[r2SCAN+rVV10] LaYSbTe [#160]: interband ε2 (3 eV) = 8.0, interband ε2 (5 eV) = 8.8
[r²SCAN] VFeRuAl [#216] (remark: without LO-TO splitting): highest zone-center phonon = 367 cm⁻¹
[r²SCAN] Hf2CoIr [#225]: reflectance (450 nm) = 40 %, reflectance (550 nm) = 53 %, reflectance (633 nm) = 54 %, reflectance (650 nm) = 53 %
[PET-OMAD-S (machine-learned potential)] Mg2CdTeSe2 [#4]: formation energy = -0.88 eV per atom
[r²SCAN] Eu2Sn2O7 [#227]: effective density of valence states at 300 K = 1.8e+21 per cm³, distance to the next valence band of its spin = 0.00 eV, distance to the valence top of the other spin = 0.38 eV
[r²SCAN] Y2Rh2Sn3 [#12]: unscreened plasma energy of free electrons = 3.72 eV, least unscreened plasma energy over polarisations = 3.12 eV, lowest plasmon = 14.52 eV, sunlight absorbed by an opaque piece = 46 %, daylight through a 10 nm film = 27 %, width of hyperbolic range = 0.00 eV
[r2SCAN+U+rVV10] AgWCl6 [#2]: magnetic moment = 0.12 μB per atom
[revTPSS] InSbSSe2 [P3m1] (remark: doubtful: it includes the strain energy of another functional's geometry): formation energy = -0.41 eV per atom